Simulation summary

Within r2SCAN, intermetallic Ag2CuIn (P4/mmm, no. 123) is found to have a lowest optical-branch frequency at the BZ center (negative for an imaginary mode) of 78.29 cm⁻¹, an average linear thermal expansion coefficient at 300 K of 23.52 ppm/°C, a mean Gruneisen parameter ⟨γ⟩ (300 K) of 2.868, a heat capacity Cp at 300 K of 104.24 J/(mol K) and a third-law entropy at 298.15 K of 178.36 J/(mol K).
intermetallic Mg4NiCu (P6222, no. 180) was studied in r2SCAN, where its energy above hull (E_hull) equals 0.0 meV per atom, its crystal binding energy relative to isolated atoms equals 2.68 eV per atom, its density of states at the Fermi level equals 0.38 per eV per atom, its bare Sommerfeld coefficient equals 5.40 mJ/(mol K²) and its crystal density equals 3.53 g/cm³.
calcium magnesium germanide (CaMg4Ge3) (P4/mmm, no. 123) was studied in PBEsol, where its average linear thermal expansion coefficient at 300 K equals 17.06 ppm/°C, its mean Gruneisen parameter ⟨γ⟩ (300 K) equals 1.497, its heat capacity Cp at 300 K equals 192.00 J/(mol K) and its third-law entropy at 298.15 K equals 266.40 J/(mol K).
Within PBEsol+DMFT, Rh (rhodium metal) (Im-3m, no. 229) is found to have an electronic specific-heat coefficient γ of 10.77 mJ/(mol K²). In experiments on Rh (Fm-3m), the Sommerfeld coefficient is 4.9 mJ/(mol K²) (from 1.2 to 2.0 K data).
Within r2SCAN+U, copper cobalt zirconium oxide (Cu3Co4ZrO12) (Immm, no. 71) is found to have an energy above hull (E_hull) of 94 meV per atom, a density of states at the Fermi level of 0.07 per eV per atom, a bare Sommerfeld coefficient of 3.6 mJ/(mol K²) and a crystal density of 6.62 g/cm³.
Within PBEsol+DMFT, PdCo2AsTe (P21/m) is found to have an electronic specific-heat coefficient γ of 7.180 mJ/(mol K²).
erbium aluminum nitride (Er2Al3N5) (Pmn21, no. 31) was studied in PET-OMat, harmonic, at constant volume, on a structure that the potential relaxed and DFT didn't, where its constant-volume heat capacity CV at 298 K (MLIP, harmonic approximation) equals 178 J/(mol K).
Within PBEsol+DMFT, the (101) surface of SrCo2Sb2 (I4/mmm) (12.0 Å film) is found to have an electronic specific-heat coefficient γ of 52.40 mJ/(mol K²).
Within r2SCAN+rVV10, CuI (P-3m1) is found to have a vibrational entropy S_vib at T = 50 K of 19.8 J/(mol K), a vibrational entropy S_vib at T = 100 K of 44.6 J/(mol K), a vibrational entropy S_vib at T = 200 K of 76.0 J/(mol K), a vibrational entropy S_vib at T = 298 K of 95.2 J/(mol K), a vibrational entropy S_vib at T = 600 K of 129.6 J/(mol K) and a vibrational entropy S_vib at T = 1000 K of 155.0 J/(mol K). When CuI (F-43m) is measured, the standard entropy is 96.7 J/(mol K) (298 K).
Within r2SCAN, copper palladium sulfide (CuPd2S4) (Fd-3m, no. 227) is found to have an energy above hull (E_hull) of 44 meV per atom, a crystal binding energy relative to isolated atoms of 3.74 eV per atom, a density of states at the Fermi level of 0.60 per eV per atom, a bare Sommerfeld coefficient of 9.87 mJ/(mol K²) and a crystal density of 5.47 g/cm³.
Within PBEsol+DMFT, molybdenum iron silicide (MoFe2Si) (I4/mmm, no. 139) is found to have an electronic specific-heat coefficient γ of 57.68 mJ/(mol K²).
The (100) face of strontium iridium cobalt silicide (SrIrCoSi2) (I-4m2, no. 119) (film thickness 6.0 Å) was studied in PBEsol+DMFT, where its electronic specific-heat coefficient γ equals 8.565 mJ/(mol K²).
intermetallic Sc16PtCu32Ga15 (Im-3m, no. 229) was studied in r2SCAN, harmonic, at constant volume, where its molar heat capacity at constant volume at 298 K (harmonic, r²SCAN) equals 1510 J/(mol K).
Within r2SCAN, harmonic, at constant volume, pyrochlore yttrium zirconate (Y2Zr2O7) is found to have a molar heat capacity at constant volume at 298 K (harmonic, r²SCAN) of 218 J/(mol K). Experiment gives Y2Zr2O7 (Fm-3m) a heat capacity of 215.03 J/(mol K) (298 K).
Sr8PtAgAu2 (P2/m) was studied in r2SCAN, where its energy above hull (E_hull) equals 21 meV per atom, its crystal binding energy relative to isolated atoms equals 2.99 eV per atom, its density of states at the Fermi level equals 0.51 per eV per atom, its bare Sommerfeld coefficient equals 14.4 mJ/(mol K²), its crystal density equals 4.69 g/cm³ and its E_form (SOC) equals -0.500 eV per atom.
Within r2SCAN, palladium silver germanide (Pd14AgGe) (Amm2, no. 38) is found to have an energy above hull (E_hull) of 56 meV per atom, a crystal binding energy relative to isolated atoms of 4.08 eV per atom, a density of states at the Fermi level of 1.16 per eV per atom, a bare Sommerfeld coefficient of 43.7 mJ/(mol K²) and a crystal density of 11.52 g/cm³.